First-principles data

| Crystal | Symmetry | Method | Result |
|---|---|---|---|
| SiGe7N16 | R-3, #148 | PET-OMat-S (machine-learned potential) | volume of the conventional unit cell (hexagonal axes, 72 atoms) 626.9 Å³ |
| nickeline (nickel arsenide) | - | PBEsol | volume of the conventional unit cell 55.45 Å³; number of atoms in the cell 4; volume per atom 13.86 Å³ |